First-principles data

When trigonal antimony telluroiodide in P3m1 is calculated with r2SCAN+rVV10, the unit cell volume (3 atoms) is 109.2 Å³ and the volume per atom is 36.41 Å³.

When AgP2F12 in P-1 is calculated with vdW-DF-cx, the conventional cell volume (Z = 1) is 184.0 Å³.

We ran PET-OMAD-S+D3(BJ) (machine-learned potential) on rhombohedral ordered In0.5Ga0.5Se in R3m and found that its unit cell volume (hexagonal axes) is 299.5 Å³ and its number of atoms in the cell is 12.

We ran r2SCAN+rVV10 on GeAs4Te7 in P-3m1 and found that its volume of the conventional unit cell (Z = 1) is 333.5 Å³.

We ran HSE06 on orthorhombic AuLu16Li15O32 in Pmm2 and found that its unit-cell volume is 783.4 Å³ and its number of atoms in the cell is 64.

We ran PBEsol on cubic AlV7N2 in Fm-3m and found that its volume of the unit cell (40 atoms) is 471.6 Å³ and its volume per atom is 11.79 Å³.

When BeZnGe2As4 in C2 is calculated with PBEsol, the conventional cell volume (Z = 6) is 1009 Å³.

When hexagonal La5Ge3 in P6_3/mcm is calculated with optB86b-vdW, the unit-cell volume (Z = 2) is 474.4 Å³ and the volume per atom is 29.65 Å³.

When Sn3Si11C2 in Cm is calculated with PBEsol, the unit-cell volume (32 atoms) is 618.5 Å³.

We ran PBEsol on trigonal Mo3TaN4 in P-3m1 and found that its volume of the unit cell (8 atoms) is 80.01 Å³.

We ran PBEsol on hexagonal AgPd in P-6m2 and found that its volume of the unit cell is 31.02 Å³, its number of atoms in the cell is 2 and its volume per atom is 15.51 Å³.

When orthorhombic In5P4Sb in Imm2 is calculated with HSE06, the unit cell volume is 546.0 Å³ and the number of formula units Z is 2.